Computed values

## Mo6RbSe7 (R-3)
r2SCAN meta-GGA results
stiffness coefficient c15: -2.8 GPa

## InMgPt4Sc2 (P4/mmm)
r2SCAN meta-GGA results
stiffness coefficient c11: 227 GPa
stiffness coefficient c12: 73.6 GPa
stiffness coefficient c13: 154 GPa
stiffness coefficient c33: 124 GPa
stiffness coefficient c44: 68.0 GPa
stiffness coefficient c66: 9.5 GPa

## Mg4Pd5Y (P4/mmm)
r2SCAN meta-GGA results
stiffness coefficient c11: 109 GPa
stiffness coefficient c12: 83.1 GPa
stiffness coefficient c13: 94.5 GPa
stiffness coefficient c33: 134 GPa
stiffness coefficient c44: 48.6 GPa
stiffness coefficient c66: 54.3 GPa

## GaCrTi3Se8 (R3m)
r2SCAN meta-GGA results
stiffness coefficient c11: 104 GPa
stiffness coefficient c12: 35.9 GPa
stiffness coefficient c13: 30.1 GPa
stiffness coefficient c33: 108 GPa
stiffness coefficient c44: 30.3 GPa
stiffness coefficient c14: 6.4 GPa

## BiFeO4 (I4_1md)
r2SCAN+U results
stiffness coefficient c11: 334 GPa
stiffness coefficient c12: 11.4 GPa
stiffness coefficient c13: 129 GPa
stiffness coefficient c33: 351 GPa
stiffness coefficient c44: 77.5 GPa
stiffness coefficient c66: 29.4 GPa

## Y5Sc (P-62m)
r2SCAN meta-GGA results
stiffness coefficient c11: 84.4 GPa
stiffness coefficient c12: 31.1 GPa
stiffness coefficient c13: 17.1 GPa
stiffness coefficient c33: 92.6 GPa
stiffness coefficient c44: 27.8 GPa

## C10H22Br2N2 (C2/c)
r2SCAN+rVV10 results
stiffness coefficient c11: 17.8 GPa
stiffness coefficient c12: 10.0 GPa
stiffness coefficient c13: 7.3 GPa
stiffness coefficient c22: 25.7 GPa
stiffness coefficient c23: 11.6 GPa
stiffness coefficient c33: 19.4 GPa

## Hf3Rh (P4/mmm)
r2SCAN meta-GGA results
stiffness coefficient c11: 214 GPa
stiffness coefficient c12: 107 GPa
stiffness coefficient c13: 102 GPa
stiffness coefficient c33: 178 GPa
stiffness coefficient c44: 71.3 GPa
stiffness coefficient c66: 52.1 GPa

## CrHfMn (Imma)
r2SCAN meta-GGA results
stiffness coefficient c11: 241 GPa
stiffness coefficient c12: 17.1 GPa
stiffness coefficient c13: 49.7 GPa
stiffness coefficient c22: 255 GPa
stiffness coefficient c23: 47.0 GPa
stiffness coefficient c33: 154 GPa

## La2Mg4RuIr (Amm2)
r2SCAN meta-GGA results
stiffness coefficient c11: 68.9 GPa
stiffness coefficient c12: 53.9 GPa
stiffness coefficient c13: 40.6 GPa
stiffness coefficient c22: 81.5 GPa
stiffness coefficient c23: 30.4 GPa
stiffness coefficient c33: 102 GPa

## C9H8MnO8 (P-1)
r2SCAN+rVV10 results
stiffness coefficient c44: 29.8 GPa
stiffness coefficient c55: 8.8 GPa
stiffness coefficient c66: 13.4 GPa
stiffness coefficient c14: 4.6 GPa
stiffness coefficient c15: 0.3 GPa
stiffness coefficient c16: 0.5 GPa

## O8V3Zn (Iba2)
r2SCAN+U results
stiffness coefficient c11: 205 GPa
stiffness coefficient c12: 103 GPa
stiffness coefficient c13: 83.4 GPa
stiffness coefficient c22: 194 GPa
stiffness coefficient c23: 88.5 GPa
stiffness coefficient c33: 157 GPa

## F3NbO (Aem2)
r2SCAN+rVV10 results
stiffness coefficient c44: 26.9 GPa
stiffness coefficient c55: 106 GPa
stiffness coefficient c66: 29.0 GPa

## MgMo2O10P2 (P1)
r2SCAN+U results
stiffness coefficient c11: 170 GPa
stiffness coefficient c12: 60.2 GPa
stiffness coefficient c13: 51.7 GPa
stiffness coefficient c22: 156 GPa
stiffness coefficient c23: 68.5 GPa
stiffness coefficient c33: 148 GPa

## NiO8P2Sr2 (P2_1/c)
r2SCAN+U results
stiffness coefficient c44: 24.8 GPa
stiffness coefficient c55: 33.2 GPa
stiffness coefficient c66: 37.6 GPa
stiffness coefficient c15: 10.0 GPa
stiffness coefficient c25: 10.6 GPa
stiffness coefficient c35: 15.9 GPa

## FS2SbSr (P-1)
r2SCAN+rVV10 results
stiffness coefficient c44: 13.0 GPa
stiffness coefficient c55: 16.6 GPa
stiffness coefficient c66: 20.2 GPa
stiffness coefficient c14: -0.4 GPa
stiffness coefficient c15: 1.4 GPa
stiffness coefficient c16: 0.0 GPa

## AlFeY4 (C2/m)
r2SCAN meta-GGA results
stiffness coefficient c11: 95.1 GPa
stiffness coefficient c12: 28.1 GPa
stiffness coefficient c13: 36.2 GPa
stiffness coefficient c22: 67.9 GPa
stiffness coefficient c23: 32.3 GPa
stiffness coefficient c33: 79.3 GPa

## S7Y8 (Fm-3m)
r2SCAN meta-GGA results
stiffness coefficient c11: 205 GPa
stiffness coefficient c12: 33.3 GPa
stiffness coefficient c44: 29.0 GPa

## Nb3Mo2Fe (Cmmm)
r2SCAN meta-GGA results
stiffness coefficient c44: 48.3 GPa
stiffness coefficient c55: 49.7 GPa
stiffness coefficient c66: 108 GPa

## CLa2Ru2Sn2 (C2/m)
r2SCAN meta-GGA results
stiffness coefficient c11: 165 GPa
stiffness coefficient c12: 58.5 GPa
stiffness coefficient c13: 45.2 GPa
stiffness coefficient c22: 168 GPa
stiffness coefficient c23: 76.9 GPa
stiffness coefficient c33: 118 GPa

## CdRhTb4 (F-43m)
r2SCAN meta-GGA results
stiffness coefficient c11: 101 GPa
stiffness coefficient c12: 43.4 GPa
stiffness coefficient c44: 29.3 GPa

## N2OTi2 (P1)
r2SCAN meta-GGA results
stiffness coefficient c11: 383 GPa
stiffness coefficient c12: 150 GPa
stiffness coefficient c13: 151 GPa
stiffness coefficient c22: 383 GPa
stiffness coefficient c23: 151 GPa
stiffness coefficient c33: 380 GPa

## AgCa2Ge (Fm-3m)
r2SCAN meta-GGA results
remark: elastically unstable
stiffness coefficient c11: 45.8 GPa
stiffness coefficient c12: 49.6 GPa
stiffness coefficient c44: 36.3 GPa

## PTaTi2 (Cmcm)
r2SCAN meta-GGA results
stiffness coefficient c11: 294 GPa
stiffness coefficient c12: 97.0 GPa
stiffness coefficient c13: 142 GPa
stiffness coefficient c22: 330 GPa
stiffness coefficient c23: 125 GPa
stiffness coefficient c33: 286 GPa

## La2Ni3AgGa4 (P-4m2)
r2SCAN meta-GGA results
stiffness coefficient c11: 152 GPa
stiffness coefficient c12: 55.5 GPa
stiffness coefficient c13: 93.2 GPa
stiffness coefficient c33: 123 GPa
stiffness coefficient c44: 38.2 GPa
stiffness coefficient c66: 4.9 GPa

## AgBiIn4S8 (R3m)
r2SCAN meta-GGA results
stiffness coefficient c11: 98.7 GPa
stiffness coefficient c12: 52.5 GPa
stiffness coefficient c13: 49.6 GPa
stiffness coefficient c33: 103 GPa
stiffness coefficient c44: 17.6 GPa
stiffness coefficient c14: 9.0 GPa

## Cr3NiV4 (Pmmm)
r2SCAN meta-GGA results
stiffness coefficient c44: 95.6 GPa
stiffness coefficient c55: 65.8 GPa
stiffness coefficient c66: 67.0 GPa

## Cr3NRh2 (P4_132)
r2SCAN meta-GGA results
stiffness coefficient c11: 271 GPa
stiffness coefficient c12: 124 GPa
stiffness coefficient c44: 91.8 GPa

## Sc8GaS4 (I4/m)
r2SCAN meta-GGA results
stiffness coefficient c11: 139 GPa
stiffness coefficient c12: 51.9 GPa
stiffness coefficient c13: 51.8 GPa
stiffness coefficient c33: 161 GPa
stiffness coefficient c44: 54.8 GPa
stiffness coefficient c66: 38.5 GPa

## Ba8GaZn2 (C2/m)
r2SCAN meta-GGA results
stiffness coefficient c11: 21.2 GPa
stiffness coefficient c12: 8.0 GPa
stiffness coefficient c13: 5.3 GPa
stiffness coefficient c22: 24.8 GPa
stiffness coefficient c23: 6.7 GPa
stiffness coefficient c33: 22.0 GPa

## B3MoSc (Cmcm)
r2SCAN meta-GGA results
stiffness coefficient c44: 234 GPa
stiffness coefficient c55: 243 GPa
stiffness coefficient c66: 243 GPa

## B4HfTa3 (Pmm2)
r2SCAN meta-GGA results
stiffness coefficient c44: 238 GPa
stiffness coefficient c55: 207 GPa
stiffness coefficient c66: 264 GPa